Simulation summary

formula, symmetry, system, functional, result, measured
CoNi3, Imm2, -, DFT-r2SCAN, magnetisation 1.13 T; spin polarisation at Fermi level -74 %, "Co0.25Ni0.75 (alloy, fcc, Fm-3m): saturation moment per atom 0.876 μB (298 K)"
C4H12Br4FeP, F-43m, "+2% biaxial strain in the (001) plane, other dimensions held", HSE06+D3, calculated band gap 3.3 eV, -
Ba2YV2F11, "P32, No. 145", -, r²SCAN+U, distance to the next valence band of its spin 0.02 eV; distance to the valence top of the other spin 0.00 eV, -
InSn3, I-42d, -, MACE-MPA-0 (machine-learned potential), volume 28 Å³/atom, -
α-gallium(II) bromide, -, "(001) face, 5.0-Å-thick slab", DFT-HSE06, calculated band gap 4.4 eV, -
ordered YAs0.5Sb0.5, "P3m1, No. 156", -, DFT-PBEsol, density of states within about 0.2 eV of the Fermi level 0.183 states/eV per atom, -
nantokite (cuprous chloride), -, -, r²SCANh, isotropic shear modulus 9.31 GPa; isotropic Young's modulus 26.4 GPa; isotropic Poisson's ratio 0.419; elastic constant C11 61.8 GPa; elastic constant C12 51.0 GPa; elastic constant C13 51.0 GPa, "shear modulus 8.9 GPa, Young's modulus 24.8 GPa, Poisson's ratio 0.396 (zincblende, Hill average from single-crystal stiffnesses, ultrasonic pulse), C11 47 GPa (sphalerite, 300 K), C12 36.3 GPa (cubic, single crystal, 298 K)"
Ag2SnSe2, "C2/c, No. 15", -, r²SCAN+rVV10, volume 24 Å³/atom, -